* Cs2Br2ClF3 (P3m1, #156): HSE energy of mixing from CsBrF2 and CsBrCl2 in the P63/mmc structure 8.164 meV/atom